Computed values

When Ac6PuO12 (R-3) is calculated with r²SCAN (remark: the magnetic order is undecided), the magnetic moment is 2.00 μB/formula unit.
We ran r²SCAN+rVV10 on BaTa2Se4 (Pmm2) and found that its magnetic moment is 0.00 μB/formula unit.
We ran r²SCAN on monoclinic ZnCo(SeO3)2 (C2) and found that its magnetic moment is 0.00 μB/formula unit.
We ran GGA-PBE on monoclinic Fe6Co2PtNi3 (Pm) (remark: another spin order may be lower) and found that its magnetic moment is 21.24 μB/formula unit.